Simulation summary

R-3c LaCuO3(01-12) on P-3m1 CaMg2Sb2(0001) by r²SCAN+rVV10 (remark: this method failed a lab check: work of separation) -> ideal work of separation 3.62 J m-2
amorphous Si0.74C0.13N0.13 (ρ = 2.398 g/cm³) by r²SCAN+rVV10 (remark: a learned potential made the glass; this method failed its lab check; its conductivities tend to be low) -> k_AF (T = 300 K) 0.784 W/m·K, thermal diffusivity (300 K) 0.441 mm²/s
monoclinic barium manganese zirconium sulfide Ba2MnZrS6 in P2_1/c, No. 14 by DFT-r2SCAN -> d ln M/d ln V 1.27, bulk modulus (K) 66.8 GPa
orthorhombic vanadium palladium germanide V2Pd8Ge in Immm, No. 71 by DFT-r2SCAN -> atomic volume 15.1 Å³/atom
hexagonal Sc-Pt-Ga compound ScPt3Ga2 in P6_3/mmc, No. 194 by DFT-r2SCAN -> unscreened free-electron (Drude) plasma energy 4.57 eV, minimum unscreened ħω_p over polarizations 3.25 eV, lowest plasmon excitation energy 14.24 eV, localized surface plasmon resonance quality factor −ε_1/ε_2 at 633 nm 0.02, solar-weighted absorptance of an optically thick sample 44 %, T_vis of a 10 nm film 38 %
hexagonal Dy2OSeF2 in P6_3/m, No. 176 by DFT-r2SCAN -> shear modulus 56.3 GPa, Young modulus 143 GPa, negative ratio of transverse to axial strain 0.27, theoretical density 8.02 g/cm³, bulk modulus (K) 100 GPa, universal anisotropy index (5G_V/G_R + K_V/K_R − 6) 0.07
triclinic sodium thallium cobalt chloride NaTlCo2Cl8 in P-1, No. 2 by r²SCAN+U+rVV10 -> distance to the convex hull 163 meV/atom, theoretical density 3.39 g/cm³, formation energy with SOC -0.984 eV atom⁻¹
orthorhombic Zr-Ti-Ir-In compound Zr2TiIr2In3 in Amm2, No. 38 by MACE-MPA-0 (machine-learned potential) -> G_H 48.60 GPa, E_VRH 129.3 GPa, Poisson's ratio (Voigt–Reuss–Hill average) 0.330, longitudinal sound velocity v_l (polycrystalline) 4.334 km/s, isotropic aggregate V_S 2.184 km/s, θ_D from the mean sound velocity 270.7 K
monoclinic zinc tantalum oxide ZnTa2O6 in C2/m, No. 12 by DFT-r2SCAN -> bulk-to-shear modulus ratio 2.52, longitudinal speed of sound 5.02 km/s, sound velocity v_T (shear mode) 2.56 km/s, average sound speed v_avg 2.86 km/s, Debye temperature T_D 370 K, amorphous limit of the lattice thermal conductivity 1.1 W/m·K
orthorhombic barium yttrium selenide BaY2Se4 in Pnma, No. 62 by r²SCAN+rVV10 -> electron density-of-states effective mass 0.58 m₀, N_C (300 K) 1.1e+19 cm⁻³, gap to the next-higher conduction band 0.23 eV, m_h 0.75 m₀, m_dh* 1.1 m₀, valence-band effective DOS at 300 K 2.9e+19 cm⁻³
SrPtO3 in Cmcm, at 300 K by DFT-r2SCAN -> phonon thermal conductivity 29 W/m·K, isotope-pure lattice thermal conductivity (LTC) 29 W/m·K, κ_lat (grain size 100 nm) 17 W/m·K, phonon thermal diffusivity D_ph 11 mm²/s, C_V 2.59 MJ/(m³ K), anharmonic linewidth/frequency (heat-capacity-weighted, %) 0.64
trigonal magnesium zinc oxide MgZnO2 in P3m1, No. 156 by DFT-r2SCAN -> percent change in lattice parameter a per 1% change in volume 0.28, percent expansion of the c axis for 1% volume expansion 0.43